DFT results

AuInMgTi (P4mm, #99) by r²SCAN -> theoretical band gap 0.00 eV
Ca6Cd2N (Fm-3m, #225), +0.5% (111) biaxial strain by r²SCAN+SOC -> theoretical band gap 0.00 eV
S2SeTe3Zr3 (Cm, #8), under 6 GPa by rVV10 -> theoretical band gap 0.00 eV
BaF4O4Pd2Sr3 (P4mm, #99) by HSE -> theoretical band gap 0.36 eV
Cd5SSeTe4Zn (P3m1, #156), 2/2 SL by CAM-B3LYP -> theoretical band gap 4.13 eV
NdPSe4 (P-1, #2) by HSE (remark: 4f levels left out) -> theoretical band gap 2.02 eV
CeKPdSe3 (P21/m, #11) by HSE -> theoretical band gap 0.00 eV
AgCuSn (100) (I4/mmm, #139), film 8.2 angstroms in thickness by BEEF-vdW -> theoretical band gap 0.00 eV